Zr2Mn4ZnN2 (space group I4mm) | r2SCAN+rVV10 | net magnetic moment 0.00 μB/formula unit
Ti2TaN3 (space group Immm) | r²SCAN | net magnetic moment 0.00 μB/formula unit